Formula & Symmetry & System & Theory & Remark & Result \\
\hline
Sn2Ge2SSe3 & R3m & +1.5% uniaxial strain along [11-20], other dimensions held & MACE-MPA-0 (machine-learned potential) & - & lowest Γ-point phonon frequency excluding acoustic modes (imaginary reported as negative) 36.31 1/cm \\
monoclinic BaAg$_2$PdF$_6$ & No. 12 & interstitial F & DD-RSH-CAM & further charges may be stable & (0/1-) level relative to the valence band maximum 2.02 eV; (0/1-) level's depth below the conduction band minimum 4.33 eV \\
Mn2Pt5Zn & Pbam & (100) surface, 10.9 Å film & HSE06 & - & calculated band gap 0.00 eV \\
tetragonal ZrMnPt$_2$ & No. 119 & - & r2SCAN & - & minimum manganese–platinum bond distance d$_{min}$ 2.78 Å; minimum zirconium–platinum bond distance d$_{min}$ 2.78 Å \\
K2BaSb2 & R-3m & - & HSE06+D3 & - & V/N 35.1 Å^3/atom \\
tetragonal Zr$_3$Rh$_2$Pd & No. 123 & - & r2SCAN & - & zz component of the Rh electric-field-gradient tensor in its principal axis system -0.73 ×10²¹ V/m²; asymmetry parameter of the electric field gradient at Rh 0.00; zz component of the Pd electric-field-gradient tensor in its principal axis system 1.31 ×10²¹ V/m²; asymmetry parameter of the electric field gradient at Pd 0.00; magnitude of the Pd quadrupole coupling constant 20.9 MHz; position of the highest-frequency peak in the palladium NQR spectrum 6.28 MHz \\
BaB2Se6 & Cmce & holes & HSE06+SOC & - & maximum power factor divided by relaxation time at 300 K 4.2 ×10¹⁰ W/(m K² s); maximum power factor divided by relaxation time at 600 K 12 ×10¹⁰ W/(m K² s); maximum power factor divided by relaxation time at 900 K 17 ×10¹⁰ W/(m K² s) \\
InGaP$_2$(100) (P$\bar{4}$m2) [zincblende (110)]/Ge(110) (Fd$\bar{3}$m) interface & - & - & r2SCAN+rVV10 & - & interface separation energy 2.22 J m-2; smallest cross-interface atomic separation 2.35 Å; interface dipole (ID) 0.0787 eV \\